Crystal  Space group  Theory  Interband ε2 (0.5 eV)  Interband ε2 (0.75 eV)  Interband ε2 (1 eV)  Interband ε2 (1.25 eV)  Interband ε2 (1.5 eV)  Interband ε2 (2 eV)
La3Rh4Si2  C2/m, No. 12  r²SCAN  45  35  28  26  29  21